DFT results

Rh-Au-Ag compound RhAuAg4 (Pmmm, #47) | PBEsol+DMFT | electronic specific-heat coefficient γ: 13.350 mJ/(mol K²)
forsterite (Mg2SiO4) (Pnma, #62) | r2SCAN, quasi-harmonic to first order, at constant pressure, with the electrons' part, if any | CP (r²SCAN, T = 300 K): 119.0 J/(mol K) [experiment: heat capacity = 118 J/(mol K) (300 K)]
Fe-Zn-Al compound FeZn2Al (I4/mmm, #139) | r2SCAN meta-GGA | E above hull: 40 meV/atom | crystal binding energy relative to isolated atoms: 2.88 eV atom⁻¹ | electronic density of states at the Fermi level N(EF): 0.26 per eV per atom | band value of the electronic specific heat coefficient: 2.44 mJ/(mol K²) | D_calc: 6.77 g/cm3
strontium palladium silicide (SrPd3Si) (P4/nmm, #129) | r2SCAN meta-GGA | E above hull: 50 meV/atom | crystal binding energy relative to isolated atoms: 4.48 eV atom⁻¹ | electronic density of states at the Fermi level N(EF): 0.33 per eV per atom | band value of the electronic specific heat coefficient: 3.85 mJ/(mol K²) | D_calc: 7.64 g/cm3
Ag3ZnAl4 (Immm) | r2SCAN meta-GGA | E above hull: 83 meV/atom | crystal binding energy relative to isolated atoms: 3.01 eV atom⁻¹ | electronic density of states at the Fermi level N(EF): 0.29 per eV per atom | band value of the electronic specific heat coefficient: 5.36 mJ/(mol K²) | D_calc: 6.01 g/cm3
TiWO4 (P2/m) | r2SCAN+U | 50 K vibrational entropy: 6.6 J/(mol K) | 100 K vibrational entropy: 25.2 J/(mol K) | 200 K vibrational entropy: 69.6 J/(mol K) | 298 K vibrational entropy: 109.8 J/(mol K) | 600 K vibrational entropy: 199.2 J/(mol K) | 1000 K vibrational entropy: 271.8 J/(mol K)
Ca-In-Bi compound Ca2InBi3 (C2/c, #15) | r2SCAN+rVV10 | E above hull: 116 meV/atom | crystal binding energy relative to isolated atoms: 3.02 eV atom⁻¹ | electronic density of states at the Fermi level N(EF): 0.43 per eV per atom | band value of the electronic specific heat coefficient: 6.12 mJ/(mol K²) | D_calc: 7.59 g/cm3 | E_form (SOC): -0.570 eV atom⁻¹
tetragonal CsAgCl2 | r2SCAN+rVV10 | constant-volume heat capacity (Cv, 50 K): 58.4 J/(mol K) | constant-volume heat capacity (Cv, 100 K): 82.0 J/(mol K) | constant-volume heat capacity (Cv, 200 K): 94.4 J/(mol K) | constant-volume heat capacity (Cv, 298 K): 97.2 J/(mol K) | constant-volume heat capacity (Cv, 600 K): 99.2 J/(mol K) | constant-volume heat capacity (Cv, 1000 K): 99.6 J/(mol K)
Sc-Ti-Ag compound ScTiAg4 (P4/mmm, #123), keeping the ScTiCu4 lattice | PBEsol+DMFT | electronic specific-heat coefficient γ: 15.000 mJ/(mol K²)
MgCdSi2P4 (I-4, #82) | r2SCAN meta-GGA | 50 K vibrational entropy: 16.8 J/(mol K) | 100 K vibrational entropy: 54.4 J/(mol K) | 200 K vibrational entropy: 130.4 J/(mol K) | 298 K vibrational entropy: 192.0 J/(mol K) | 600 K vibrational entropy: 318.4 J/(mol K) | 1000 K vibrational entropy: 417.6 J/(mol K)
cerium iron boride (CeFe3B2) (Cmmm, #65) | r2SCAN meta-GGA | E above hull: 100 meV/atom | crystal binding energy relative to isolated atoms: 5.24 eV atom⁻¹ | electronic density of states at the Fermi level N(EF): 0.60 per eV per atom | band value of the electronic specific heat coefficient: 8.46 mJ/(mol K²) | D_calc: 7.90 g/cm3
niobium cadmium carbide (Nb2CdC) (P6_3/mmc, #194) | PBEsol+DMFT | electronic specific-heat coefficient γ: 4.368 mJ/(mol K²)
langasite-type Ca3Al3TaSi2O14 | r2SCAN meta-GGA | 50 K vibrational entropy: 23 J/(mol K) | 100 K vibrational entropy: 92 J/(mol K) | 200 K vibrational entropy: 246 J/(mol K) | 298 K vibrational entropy: 386 J/(mol K) | 600 K vibrational entropy: 706 J/(mol K) | 1000 K vibrational entropy: 978 J/(mol K)
manganese iron germanide (MnFeGe2) (P4/mmm, #123), under biaxial strain of -1.5% in the (100) plane | PBEsol+DMFT | electronic specific-heat coefficient γ: 14.680 mJ/(mol K²)
BaAg12 (I4/mmm) | r2SCAN meta-GGA | E above hull: 19 meV/atom | crystal binding energy relative to isolated atoms: 2.87 eV atom⁻¹ | electronic density of states at the Fermi level N(EF): 0.27 per eV per atom | band value of the electronic specific heat coefficient: 8.3 mJ/(mol K²) | D_calc: 9.22 g/cm3
delafossite CuGaO2, element: Cu | harmonic phonons in HSE06 (as a correction to r2SCAN's) | first phononic band gap edge ratio ω_top/ω_bottom from HSE06 (1 when there is no gap): 1.12 | zero-point vibrational energy calculated with HSE06: 65.0 meV/atom | HSE06 vibrational entropy S_vib at 298 K: 81.2 J/(mol K) | heat capacity at 298 K in the harmonic approximation (HSE06): 76.8 J/(mol K) | Cu phonon band center from HSE06: 169 cm-1 | average force constant of copper (HSE06): 170 N/m [experiment: standard entropy = 83.3 J/(mol K) (298 K)]
niobium manganese boride (Nb2MnB2) (Immm, #71) | r2SCAN meta-GGA | E above hull: 57 meV/atom | crystal binding energy relative to isolated atoms: 6.32 eV atom⁻¹ | electronic density of states at the Fermi level N(EF): 0.35 per eV per atom | band value of the electronic specific heat coefficient: 4.15 mJ/(mol K²) | D_calc: 7.53 g/cm3
BaCoRhGe2 (I-4m2), (100) surface, 4.1 Å film | PBEsol+DMFT | electronic specific-heat coefficient γ: 14.160 mJ/(mol K²)
CoIrZnGe (F-43m) | r2SCAN meta-GGA | E above hull: 96 meV/atom | crystal binding energy relative to isolated atoms: 4.44 eV atom⁻¹ | electronic density of states at the Fermi level N(EF): 0.28 per eV per atom | band value of the electronic specific heat coefficient: 2.68 mJ/(mol K²) | D_calc: 12.46 g/cm3 | E_form (SOC): -0.132 eV atom⁻¹
strontium zirconium tungsten oxide (SrZrWO6) (P-31c, #163) | r2SCAN meta-GGA | 50 K vibrational entropy: 21.6 J/(mol K) | 100 K vibrational entropy: 60.3 J/(mol K) | 200 K vibrational entropy: 133.2 J/(mol K) | 298 K vibrational entropy: 195.3 J/(mol K) | 600 K vibrational entropy: 329.4 J/(mol K) | 1000 K vibrational entropy: 438.3 J/(mol K)
W6AlGe (Pm-3) | r2SCAN meta-GGA | E above hull: 67 meV/atom | crystal binding energy relative to isolated atoms: 6.88 eV atom⁻¹ | electronic density of states at the Fermi level N(EF): 0.44 per eV per atom | band value of the electronic specific heat coefficient: 8.32 mJ/(mol K²) | D_calc: 16.3 g/cm3 | E_form (SOC): 0.047 eV atom⁻¹
Ni-Zr-Si metallic glass (35 at.% Zr and 7 at.% Si, balance Ni) | r2SCAN meta-GGA (remark: a learned potential made the glass) | phonon entropy Sph (T = 300 K): 3.97 k_B per atom | phonon zero-point energy: 32.3 meV/atom
CaAuSb (R3m) | r2SCAN+rVV10 | E above hull: 57 meV/atom | crystal binding energy relative to isolated atoms: 3.79 eV atom⁻¹ | electronic density of states at the Fermi level N(EF): 0.17 per eV per atom | band value of the electronic specific heat coefficient: 1.20 mJ/(mol K²) | D_calc: 7.75 g/cm3 | E_form (SOC): -0.860 eV atom⁻¹
potassium niobium sulfide (K3NbS4) (Pnma, #62) | r2SCAN+rVV10 | constant-volume heat capacity (Cv, 50 K): 76.0 J/(mol K) | constant-volume heat capacity (Cv, 100 K): 132.0 J/(mol K) | constant-volume heat capacity (Cv, 200 K): 170.4 J/(mol K) | constant-volume heat capacity (Cv, 298 K): 184.0 J/(mol K) | constant-volume heat capacity (Cv, 600 K): 195.2 J/(mol K) | constant-volume heat capacity (Cv, 1000 K): 197.6 J/(mol K)